Calculated properties

Crystal, Symmetry, System, Method, Surface electron affinity [eV]
B3 magnesium sulfide (100) surface, -, "terminated by a half-occupied layer of Mg over S, from the bulk band edges", DFT-r2SCAN, 1.62
barium gallium antimonide (BaGa₂Sb₂), Pnma, "(201) slab, terminated by Sb over Ba and Ga, from the bulk band edges", r2SCAN+rVV10, 3.57
half-Heusler TiCoSb, F-43m, "(111) surface, ending in Sb over Co, from the bulk band edges", DFT-HSE06, 3.72
orthorhombic calcium stannate (010) surface, -, "terminated by CaO over O, from the bulk band edges", DFT-r2SCAN, 1.96